DFT results

Task: estimate the r²SCAN result for EuPdP in P6_3/mmc.
Answer: electric field gradient V_zz at Eu -2.68 ×10²¹ V/m², electric field gradient asymmetry η at the europium nucleus 0.00, unsigned quadrupole coupling constant (QCC) of Eu 58.4 MHz, Eu NQR frequency ν_NQR (highest line) 17.5 MHz, electric field gradient V_zz at P -4.38 ×10²¹ V/m² and electric field gradient asymmetry η at the phosphorus nucleus 0.00

Q: What does r²SCAN give for Nb2BN in Cmcm?
A: The electric field gradient V_zz at B is -0.35 ×10²¹ V/m², the electric field gradient asymmetry η at the boron nucleus is 0.26, the unsigned quadrupole coupling constant (QCC) of B is 0.340 MHz, the B NQR frequency ν_NQR (highest line) is 0.172 MHz, the electric field gradient V_zz at N is 0.11 ×10²¹ V/m² and the electric field gradient asymmetry η at the nitrogen nucleus is 0.52.